Computed values

compound; symmetry; system; functional; surface electron affinity χ [eV]
anti-Ruddlesden–Popper Ba4As2O; I4/mmm; (101) surface, ending in BaO over Ba, from the bulk band edges; DFT-HSE06; 0.99
Be1 Cd1 P4 Si2(001); I-4, tetragonal; terminated by half a layer of P over CdSi, from the bulk band edges; DFT-r2SCAN; 4.22